formula	symmetry	functional	result
NaCoO2	Pna21	r2SCAN+U	unit cell volume 201.4 Å³; number of formula units Z 4; volume per atom 12.59 Å³
CuAu-ordered GaAlAs2	P-4m2	r2SCAN+rVV10	unit-cell volume 90.50 Å³; number of atoms in the cell 4